{"compound": "Rb3YTa2O8", "space_group": "P-3m1", "method": "r²SCAN", "cohesive energy with spin-orbit coupling [eV/atom]": 6.05}
{"compound": "MgIrO4", "space_group": "P2_1/c, no. 14", "method": "r²SCAN", "cohesive energy with spin-orbit coupling [eV/atom]": 4.72}